DFT results

Compound & Space group & Functional & Remark & Result \\
\hline
Mg3Se2Te & P63mc & PET-OMAD-S+D3(BJ) (machine-learned potential) & - & volume of the unit cell (12 atoms) 328.4 Å³ \\
InCuCo$_{2}$ & No. 123 & hybrid DFT (HSE06) & - & volume of the unit cell (Z = 1) 56.80 Å³ \\
PtSnS$_{2}$Se$_{2}$ & No. 10 & MACE-MPA-0+D3(BJ) (machine-learned potential) & - & volume of the unit cell (6 atoms) 131.9 Å³ \\
FePd$_{2}$AuGe$_{2}$ & No. 62 & DFT-PBE & - & volume of the unit cell 369.6 Å³; number of atoms in the cell 24; volume per atom 15.40 Å³ \\
ZrHfGe$_{2}$O$_{8}$ & No. 3 & DFT-PBE & - & volume of the unit cell 154.4 Å³; number of atoms in the cell 12 \\
Zr$_{2}$BiNaO$_{6}$ & No. 225 & DFT-PBE & - & volume of the unit cell (40 atoms) 569.1 Å³ \\
CO2 & P6222 & DFT (r2SCAN) & - & volume of the unit cell 72.20 Å³; number of atoms in the cell 9 \\
HfB$_{2}$O$_{5}$ & No. 141 & DFT (r2SCAN) & - & volume of the unit cell 349.4 Å³; number of atoms in the cell 32; volume per atom 10.92 Å³ \\
HfPbO$_{3}$ & No. 99 & DFT (LDA) & - & volume of the unit cell 68.45 Å³; number of formula units Z 1 \\
CaAuBi & F-43m & DFT (r2SCAN) & - & volume of the unit cell 329.6 Å³; number of formula units Z 4 \\
HfYN$_{2}$ & No. 166 & DFT (r2SCAN) & - & volume of the unit cell (hexagonal axes, 12 atoms) 154.6 Å³ \\
Na2SnS2Te & Imm2 & hybrid DFT (HSE06) & - & volume of the unit cell (12 atoms) 385.4 Å³; volume per atom 32.11 Å³ \\
ZrSc$_{3}$O$_{6}$ & No. 11 & DFT-PBEsol & - & volume of the unit cell (Z = 2) 217.6 Å³ \\
Co$_{4}$Si$_{7}$P & No. 215 & DFT (r2SCAN) & - & volume of the unit cell 149.0 Å³; number of atoms in the cell 12 \\
Mo$_{2}$Nb & No. 63 & PET-OMAD-S (machine-learned potential) & - & volume of the unit cell (12 atoms) 191.8 Å³ \\
Ni$_{2}$TaTiSi$_{4}$ & No. 25 & DFT (r2SCAN) & - & volume of the unit cell (Z = 1) 106.3 Å³ \\
RhPS & P213 & DFT (r2SCAN) & - & volume of the unit cell (Z = 4) 181.7 Å³ \\
HfZn$_{2}$Ca$_{2}$N$_{4}$ & No. 12 & DFT (r2SCAN) & - & volume of the unit cell 493.6 Å³; number of formula units Z 4 \\
Ti$_{4}$SiCN$_{2}$ & No. 25 & DFT-PBEsol & - & volume of the unit cell 101.4 Å³; number of atoms in the cell 8 \\
K4Na2Mn2O7 & P21/c & PBE+U & - & volume of the unit cell (Z = 2) 530.1 Å³; volume per atom 17.67 Å³ \\
Zn$_{2}$Hg$_{3}$S$_{5}$ & No. 8 & PET-OMat-S (machine-learned potential) & - & volume of the unit cell (20 atoms) 479.9 Å³ \\
Rh$_{5}$Cr$_{3}$ & No. 38 & DFT-PBEsol & doubtful & volume of the unit cell (16 atoms) 203.0 Å³; volume per atom 12.69 Å³ \\
ZrCs$_{2}$O$_{3}$ & No. 63 & hybrid DFT (HSE06) & - & volume of the unit cell 524.4 Å³; number of formula units Z 4; volume per atom 21.85 Å³ \\
Ba2Ga7Ge & P-4m2 & DFT (r2SCAN) & - & volume of the unit cell (10 atoms) 225.2 Å³ \\